First-principles data

According to PBEsol+SOC, U2Mn (P6/mmm, No. 191) has a total spin moment of 1.19 μB per formula unit.